First-principles data

Au7Ge4Y3 (space group #12) by DFT-r2SCAN => unscreened intraband plasma energy 3.47 eV, lowest principal unscreened plasma frequency 2.92 eV, lowest plasmon energy 13.07 eV, solar absorptivity of the opaque material 43 %, daylight transmittance of a 10 nm film 21 %, spectral width of the hyperbolic regime 0.00 eV
Ac3N6V2 (space group #139) by DFT-r2SCAN => unscreened intraband plasma energy 2.52 eV, lowest principal unscreened plasma frequency 0.44 eV, lowest plasmon energy 0.92 eV, energy width of the transparent range above the plasmon 0.24 eV, solar absorptivity of the opaque material 65 %, daylight transmittance of a 10 nm film 45 %